Calculated properties

* BiIn2GaS6 (P21/m), interstitial Al: a hydrogen-like model (on r2SCAN+rVV10's band mass) (remark: a hydrogen-like estimate) DD-RSH-CAM donor transition level below the conduction band minimum 0.02 eV